Simulation summary

According to DFT (r2SCAN), 2H-CuScO₂ (uniaxial strain ε = +1% along [0001]) (remark: without LO-TO splitting) has a highest Γ-point phonon frequency of 730 cm⁻¹.
According to EAM (force field), AgTiZr (space group I4mm) (uniaxial strain ε = -1% along [100]) (remark: without LO-TO splitting) has a highest Γ-point phonon frequency of 221 cm⁻¹.
At the MACE-MPA-0 (machine-learned potential) level, Ni₈Mo (space group I4/mmm) (remark: without LO-TO splitting) shows a highest Γ-point phonon frequency of 246 cm⁻¹.
At the SevenNet-l3i5 (machine-learned potential) level, CuBa₂LiP₂ (space group P6̄m2) (remark: without LO-TO splitting) shows a highest Γ-point phonon frequency of 406 cm⁻¹.
According to r²SCAN+rVV10, MnNa₂Te₂ (space group Ibam) (remark: without LO-TO splitting) has a highest Γ-point phonon frequency of 213 cm⁻¹.
At the DFT (r2SCAN) level, B2 HfPt (space group Pm-3m) (remark: has imaginary modes; without LO-TO splitting) shows a highest Γ-point phonon frequency of 102 cm⁻¹.
At the HISS level, Pt₂Mo (space group Immm) (+1.6% (100) biaxial strain, out-of-plane dimension fixed) (remark: without LO-TO splitting) shows a highest Γ-point phonon frequency of 177 cm⁻¹.
According to hybrid DFT (HSE06), Ga₆P₂As₃Sb (space group P4̄m2) (+3% equibiaxial strain in (001)) (remark: without LO-TO splitting) has a highest Γ-point phonon frequency of 346 cm⁻¹.
At the PET-OMAD-S (machine-learned potential) level, PbHgCu₂Te₄ (space group I4̄2m) (remark: without LO-TO splitting) shows a highest Γ-point phonon frequency of 181 cm⁻¹.
At the vdW-DF2 level, VPt (space group P4/mmm) (+4.5% biaxial strain in the (100) plane, other dimensions held) (remark: without LO-TO splitting) shows a highest Γ-point phonon frequency of 127 cm⁻¹.
According to r²SCAN+U, WYO₄ (space group C2) (remark: without LO-TO splitting) has a highest Γ-point phonon frequency of 845 cm⁻¹.
At the GFN1-xTB (tight binding) level, PtS (space group P4₂/mmc) (uniaxial strain ε = -0.5% along [100]) (remark: without LO-TO splitting) shows a highest Γ-point phonon frequency of 370 cm⁻¹.